CaLa2PdO6 (space group P2_1/c, #14) (at 300 K) was studied in r²SCAN, where its frequency at 50% cumulative lattice thermal conductivity equals 49 cm⁻¹ and its frequency at 90% cumulative lattice thermal conductivity equals 149 cm⁻¹.

Within r²SCAN, the (100) surface of LaPd5Si2 (space group Immm) (ending in LaPd5Si2 over LaPd5Si2) is found to have an outward relaxation of surface Pd atoms relative to the slab center of -0.12 Å, an outward relaxation of surface La atoms relative to the slab center of -0.07 Å and an outward relaxation of surface Si atoms relative to the slab center of 0.06 Å.

Within r²SCAN, CaBe13 (space group Fm-3c) is found to have a TCR at room temperature of 0.58 % per K, a specific electrical resistance at 77 K of 0.33 μΩ-cm, an electrical resistivity ρ at room temperature of a 8 nm wire oriented along the most favourable of the three axes of 55 μΩ-cm, an electronic mean free path λ at room temperature weighted by contribution to the current of 22 nm, a transport relaxation time τtr (Drude model, 300 K) of 33 fs and a Wiedemann–Franz electronic thermal conductivity at room temperature of 46 W/m·K.

Within r2SCAN+rVV10 with HSE06 band edges, ZrNBr on MoSe2 (remark: this method failed a lab check: barrier for holes) is found to have a valence band offset Ev(MoSe2) − Ev(ZrNBr) of 1.396 eV.

Rb2PuTa2O7 (space group I4/mmm, #139) was studied in r2SCAN+U, where its interband ε2 at 0.5 eV equals 3.1, its interband ε2 at 0.75 eV equals 3.1, its interband ε2 at 1 eV equals 1.4, its interband ε2 at 1.25 eV equals 0.93, its interband ε2 at 1.5 eV equals 0.48 and its interband ε2 at 2 eV equals 0.37.

Ba3SiO (space group C2/m, #12) was studied in r2SCAN+rVV10, where its energy above hull (E_hull) equals 116 meV per atom, its crystal binding energy relative to isolated atoms equals 4.20 eV per atom and its mass per unit volume equals 4.21 g/cm3.

Tm2NiSn6 (space group Cmmm) was studied in r²SCAN, where its single-crystal elastic constant C44 equals 39.2 GPa, its single-crystal elastic constant C55 equals 59.6 GPa and its single-crystal elastic constant C66 equals 44.6 GPa.

Zr6Te5 (space group Amm2, #38) was studied in r2SCAN+rVV10, where its bulk modulus equals 65 GPa.

Within r2SCAN+rVV10, CsK2AgCl4 (space group Cmcm) is found to have an energy above hull (E_hull) of 21 meV per atom, a crystal binding energy relative to isolated atoms of 3.26 eV per atom and a mass per unit volume of 3.05 g/cm3.

The (10-1) surface of SrRuF6 (space group P-1) (ending in F over F and F, from the bulk band edges) was studied in r²SCAN, where its surface IP equals 6.92 eV.

Ba2SrSnS4 (space group Imma) was studied in r2SCAN+rVV10 shifted to the HSE06 gap, where its a-axis refractive index at 589 nm equals 2.61, its index of refraction along b at a wavelength of 589 nm equals 2.64 and its index of refraction along c at a wavelength of 589 nm equals 2.61.

Within r²SCAN, wurtzite-derived BeSiN2 (at 300 K) is found to have a percentage ratio of third-order to harmonic forces under classical thermal sampling of 10, a four-phonon percentage of the total scattering rate of heat-carrying phonons of 2 and a percentage contribution of tunneling to thermal conductivity of 0.00.

Within r²SCAN, the Cu2GeTeS2 (010) surface (space group Imm2, #44) (top layer Cu, then S, from the bulk band edges) is found to have a surface IP of 4.57 eV.

Within PBEsol+DMFT, the (10-11) surface of SrMn2F6 (space group P-31m) (14.0 Å film) is found to have a maximum long-time d-shell magnetic moment in the paramagnetic phase of 4.920 μ_B and a largest unscreened (instantaneous) d-shell local moment of 4.928 μ_B.

TaNiAl (space group Amm2, #38) was studied in r²SCAN, where its Ta-5d N(EF) per eV per Ta atom equals 1.19, its Ni-3d N(EF) per eV per Ni atom equals 0.75 and its Al-3p N(EF) per eV per Al atom equals 0.19.

Within r²SCAN, ordered IrGe0.5Si0.5 (space group P2_1/c, #14) is found to have a Re εr at 633 nm wavelength of 12 and an imaginary dielectric function ε2(633 nm) of 9.1.

Within revPBE+D3, γ′-Ni3Al (space group Pm-3m) is found to have a bulk modulus of 207 GPa. In experiments on it, the bulk modulus is 179 GPa (from single-crystal elastic moduli).

Ba2CrNbS4O2 (space group I4/mmm, #139) was studied in LDA (remark: not the ground state), where its electronic density of states near the Fermi level (within about 0.4 eV) equals 0.243 states/eV per atom, its near-EF spin polarization equals 69.78 % and its maximum local spin moment equals 2.683 μ_B.

Within r²SCAN, CoRu8 (space group I4/mmm, #139) is found to have a c33 of 505.6 GPa, a c44 of 251.6 GPa, a Poisson's ratio (Voigt–Reuss–Hill average) of 0.250, an isotropic aggregate VP of 6.955 km/s, an isotropic aggregate VS of 4.016 km/s and a ΘD (elastic) of 561.7 K.

Within r2SCAN+rVV10, CH4AgClN2S (space group Pbca, #61) is found to have an average electron effective mass of 1.00 m_0.

The (110) surface of LaV2Al20 (space group Fd-3m) (ending in half a plane of VAl over 2 Al) was studied in r²SCAN, where its outward relaxation of surface V atoms relative to the slab center equals -0.17 Å and its outward relaxation of surface Al atoms relative to the slab center equals -0.29 Å.

Va(O) in Ba7Zr(BO3)6 (space group R-3, #148) (site 18f at 0.04 0.87 0.17) was studied in DD-RSH-CAM, where its double donor level (+2/+1) above Ev equals 4.39 eV, its double donor level (+2/+1) below Ec equals 3.44 eV, its donor level (+1/0) above Ev equals 4.88 eV, its donor level (+1/0) below Ec equals 2.95 eV, its acceptor level (0/−1) above Ev equals 6.84 eV and its acceptor level (0/−1) below Ec equals 0.99 eV.

Within HSE06 with spin–orbit coupling, CB electrons in Ba2Mg2As2O (space group C2/m, #12) is found to have an absolute Seebeck coefficient S(T = 300 K) at doping level N = 1e+18 cm⁻³ of -377 uV/K, an absolute Seebeck coefficient S(T = 300 K) at doping level N = 1e+19 cm⁻³ of -189 uV/K and an absolute Seebeck coefficient S(T = 300 K) at doping level N = 1e+20 cm⁻³ of -57 uV/K.

Within r²SCAN, ScRhIn2 (space group I4/mmm, #139) is found to have a density of states at the Fermi level of 0.45 per eV per atom.